Computed values

At the r2SCAN level, Co6Sn6Y (space group Immm) shows a net moment of 0.00 μB per atom. According to r²SCAN+rVV10, C12H22F3OP (space group Cc) has a nearest neighbours (C–H) of 1.08 Å, a nearest neighbours (C–O) of 1.25 Å, a nearest neighbours (C–F) of 1.35 Å, a nearest neighbours (C–C) of 1.39 Å and a nearest neighbours (C–P) of 1.74 Å. According to r2SCAN, CaZn2Sn2 (space group P4/nmm) has a resistivity times mean free path along worst axis of 141 ×10⁻¹⁶ Ω m². At the r2SCAN level, BiPt5Si (space group P4/mmm) shows a states at the Fermi level of 0.50 per eV per atom. At the r²SCAN+U shifted to the HSE06 gap level, O12TaTl2U3 (space group P-1) shows an onset of direct absorption at 1 per μm of 4.16 eV, a calculated onset above band gap of 1.30 eV, an onset of direct absorption at 10 per μm of 4.44 eV, a direct absorption at 589 nm of 0.00 per μm and an efficiency of an ideal solar cell 0.5 μm thick by direct absorption of 0.9 %. According to r2SCAN, TbCoSi (space group Pnma) (remark: The state that began with all its spins parallel has moments of quite other sizes, and lies 35 meV per spin above this order in r2SCAN, which is far less than in the model. So its spins don't follow the model, and none of these values can be relied on) has a Neel temperature without 4f moments of 256 K, a mean field temperature without 4f moments of 331 K, a Curie Weiss temperature without 4f moments of -292 K, a magnon bandwidth of 357 meV and a fastest magnon speed of 100 km/s. At the PBEsol level, Sr2CdO3 (space group Imm2) shows a lattice constant a of 3.556 Å, a lattice constant b of 14.73 Å, a lattice constant c of 3.556 Å, a density of 5.987 g/cm³, a mean distance to the nearest neighbour of 2.362 Å and a shortest distance from Cd to its first shell of neighbours of 2.359 Å. According to rMS-RPBEl, B11 TiAu (space group P4/nmm) (+2.4% uniaxial strain along [001], other dimensions held) has a density of states within about 0.2 eV of the Fermi level of 0.525 states/eV per atom, a mean Fermi velocity of 4.319 10⁵ m/s, an energy relative to the unstrained cell of 5.636 meV/atom and a uniaxial stress, positive in tension of 4.541 GPa. According to r²SCAN with HSE06 band edges, F at the O position in rock-salt BaO (in the growth limit that most favours this defect) (remark: further charges may be stable) has a formation energy with Fermi level at valence band top (charge +1) of -3.01 eV. According to r2SCAN, Bi2SSe2 (space group Pnnm) has an energy of formation of -0.36 eV per atom. At the r2SCAN level, CuCrS2 (space group R3m) shows a net moment of 0.00 μB per atom. According to r²SCAN+rVV10 with HSE06 band edges, C at the Sb position in KSb (space group P21/c) (4e site at (0.32, 0.6, 0.29), most favorable growth conditions for the defect) has a formation energy with Fermi level at valence band top (charge +1) of 3.43 eV, a formation energy with Fermi level at valence band top (charge 0) of 3.70 eV and a formation energy with Fermi level at valence band top (charge -1) of 4.68 eV. At the r²SCAN+U level, Na2PuBr6 (space group Pnnm) shows a magnetisation of 0.15 T. At the HSE06 level, a random alloy of WTeSe (space group P63/mmc) shows a calculated band gap with spin-orbit coupling of 1.31 eV, a calculated least direct gap of 1.72 eV and a calculated gap bowing of 0.02 eV. According to r2SCAN, rocksaline MgMoN2 (+6.75% [0001]/[11-20] shear strain) has a lowest optical phonon at the zone centre (negative if imaginary) of 115.8 cm⁻¹, a mean electronic relative permittivity of 11.24 and a long-wavelength refractive index (mean over directions) of 3.353. According to rev-vdW-DF2, dhcp La (space group P63/mmc) has a net moment of 0.00 μB per atom. At the HSE06 level, BaCu(SeO3)2 (space group P21/c) shows a sizes of the largest moments within atomic spheres (Cu) of 0.75 μB. According to r²SCAN+U, Cl6K2LiV (space group Fm-3m) has an energy above hull of 11 meV/atom and a density of 2.43 g/cm³. At the r²SCAN+rVV10 with HSE06 band edges level, S on Si's site in Ac3Si2S8I (space group C2/c) (in the growth that favours it most) (remark: further charges may be stable) shows a formation energy with Fermi level in mid gap of 2.42 eV. According to r2SCAN, In2MgS4 (space group P4122) has an energy above hull of 0.0 meV/atom, a cohesive energy of 3.66 eV/atom and a density of 4.07 g/cm³. Measurements on In2MgS4 (spinel, Fd-3m) find a density of 4.132 g/cm³ (X-ray density). According to r2SCAN, CeLi2Se4Y (space group P2/m) has an energy above hull of 4 meV/atom, a cohesive energy of 4.61 eV/atom and a density of 4.77 g/cm³. According to r²SCAN+U, the (10-1) AgMo3O14P2 surface (space group P21/m) (O-terminated, with MoO3 beneath) has a surface energy of 0.47 J/m². At the r²SCAN+U+rVV10 level, Bi2F8Ni (space group C2/m) shows an exfoliation energy of 23.4 meV/Å², an exfoliation energy of 74 meV/atom and a layer ionisation energy of 8.62 eV. According to r²SCAN with HSE06 band edges, the N vacancy in CCl2N2Sr2 (space group C2/m) (in the growth limit that most favours this defect) has a formation energy with Fermi level at valence band top (charge +1) of -2.21 eV, a formation energy with Fermi level at valence band top (charge 0) of 1.89 eV, a formation energy with Fermi level at valence band top (charge -1) of 6.62 eV, a formation energy with Fermi level at valence band top (charge -2) of 11.99 eV and a formation energy with Fermi level at valence band top (charge -3) of 17.64 eV.